DFT results

[rVV10] hexagonal SnCdSe2 (P6_3mc): unit-cell volume (8 atoms) = 256.2 Å³